Q: What does r2SCAN+rVV10 give for monoclinic Sb₂OS₂ (antimony oxysulfide) (C2/m, monoclinic)?
A: The mh* (DOS) is 1.7 m_0, the VB effective density of states at 300 K is 5.6e+19 cm⁻³ and the splitting of the top two valence bands is 0.29 eV.

Task: estimate the r²SCAN result for triclinic Li₃Ga(BO₃)₂ (P1̄, triclinic) (at 300 K).
Answer: frequency at 50% cumulative lattice thermal conductivity 66 cm-1 and frequency at 90% cumulative lattice thermal conductivity 153 cm-1